Computed values

| Compound | Symmetry | Method | Absorption of a small sphere in water (400 to 700 nm) [μm²/μm³] | Absorption of a small sphere in water (700 to 1350 nm) [μm²/μm³] |
|---|---|---|---|---|
| AgAu6Sb | Fmmm | r2SCAN | 18 | 3.1 |
| Ta$_4$GaP | P4/mcc, No. 124 | r2SCAN | 11 | 4.3 |
| AuZnSb$_2$ | Cm, No. 8 | r2SCAN | 9.8 | 4.3 |
| Ca$_3$ScZr$_2$As$_6$ | C2/m, No. 12 | r2SCAN | 18 | 6.0 |